Calculated properties

Crystal  Space group  System  Theory  Remark  Result
BaRh$_4$O$_8$  R-3m, #166  S substituting for O (site 1 of 2), 1 of 16 replaced  HSE06 hybrid DFT  -  computed maximum gap around the Fermi energy 1.993 eV; computed E$_{gap}$ (HOMO-LUMO) 0.124 eV
(100)-oriented Mg$_2$Zn$_2$Al surface  P4/mbm, #127  6.6 Å thin film  HSE06 hybrid DFT  doubtful: it includes the strain energy of another functional's geometry  specific surface energy 0.96 J/m2
Ba$_6$Au$_5$Sn  Immm, #71  -  r2SCAN meta-GGA  -  absorption cross section per unit volume of a small sphere in water from 400 to 700 nm 32 μm²/μm³; absorption cross section per unit volume of a small sphere in water from 700 to 1350 nm 8.7 μm²/μm³
Hf$_3$Rh$_5$ deposited on GaSb(110)  -  -  r2SCAN with HSE06 band edges  this method failed its lab check  n-SBH 0.32 eV; p-SBH 0.22 eV
monoclinic Cu2SiS3  Cc  S vacancy, site 4a at 0.37 0.42 0.12  r2SCAN with HSE06 band edges  further charges may be stable  emission bandwidth at 300 K for hole capture by a center of charge -1 0.29 eV
AgCuIn$_2$S$_4$  I-42m, #121  F substituting for S, at the chemical potential limit most favorable to the defect  r2SCAN with HSE06 band edges  -  E$_{form}$ at the VBM (q = +1) 0.39 eV; E$_{form}$ at the VBM (q = 0) 1.46 eV; E$_{form}$ at the VBM (q = -1) 2.73 eV
Rb$_2$NbSCl$_5$  I4mm, #107  -  r2SCAN+rVV10 shifted to the HSE06 gap  -  index of refraction at 589 nm for light polarized perpendicular to the c-axis 1.99; RI at 589 nm (along c) 2.24
fluorite-type PtSn$_2$  -  -  DFT-LDA  -  DOS near E$_F$ (about ±0.4 eV) 0.359 states/eV per atom
K2NaPmBr6  P21/c  -  r2SCAN+rVV10  4f levels left out  energy above the convex hull 30 meV atom⁻¹; density ρ 3.68 g cm⁻³
Rb2AsOF5  I4mm  (100) surface, 8.9 Å film  N12  -  computed band gap 3.47 eV
rock-salt ScSb  Fm-3m  electrons  r2SCAN + SOC  The undoped crystal's own electrons and holes change the coefficient by 10 μV/K or more up to 10²¹ per cm³ at 300 K, up to 10²¹ at 600 K and up to 10²¹ at 900 K, and the second set's often at heavier doping and lower temperature too. Those values hang on the overlap, and on giving electrons and holes the same relaxation time. r2SCAN can close a real gap. HSE06 gives these bands no gap  S at carrier concentration 1e+18 cm⁻³ and T = 600 K -10 uV/K; S at carrier concentration 1e+19 cm⁻³ and T = 600 K -10 uV/K; S at carrier concentration 1e+20 cm⁻³ and T = 600 K -10 uV/K; S at carrier concentration 1e+21 cm⁻³ and T = 600 K -14 uV/K
CmBr$_3$·6H$_2$O  P2/c, #13  -  r2SCAN+rVV10  -  net magnetisation 7 μB per formula unit; μ_0M_s 0.30 T
LiUI$_4$Cl$_2$  C2, #5  -  r2SCAN+rVV10  -  U 6d PDOS per atom integrated over occupied states 2.6; U 5f PDOS per atom integrated over occupied states 2.8; mean energy of the filled uranium 5f states measured from the valence band edge -0.98 eV; I 5p PDOS per atom integrated over occupied states 5.1; mean energy of the filled iodine 5p states measured from the valence band edge -1.41 eV; Cl 3p PDOS per atom integrated over occupied states 5.3
SrPbGeO$_4$  P2$_1$2$_1$2$_1$, #19  -  r2SCAN meta-GGA  -  root-mean-square displacement of Sr along one axis at 298 K 0.087 Å; root-mean-square displacement of Pb along one axis at 298 K 0.100 Å; root-mean-square displacement of Ge along one axis at 298 K 0.075 Å; root-mean-square displacement of O along one axis at 298 K 0.107 Å
Y$_2$ScInS$_6$  R3, #146  -  r2SCAN meta-GGA  signs depend on the cell's orientation  piezoelectric coefficient d$_{11}$ -2.1 pC/N; piezoelectric coefficient d$_{14}$ 1.8 pC/N; piezoelectric coefficient d$_{15}$ 8.1 pC/N; piezoelectric coefficient d$_{22}$ 1.3 pC/N; piezoelectric coefficient d$_{31}$ 0.4 pC/N; piezoelectric coefficient d$_{33}$ 4.9 pC/N
litharge (lead(II) oxide)  -  Cl substituting for O, at the chemical potential limit most favorable to the defect  r2SCAN+rVV10 with HSE06 band edges  further charges may be stable  midgap formation energy 1.56 eV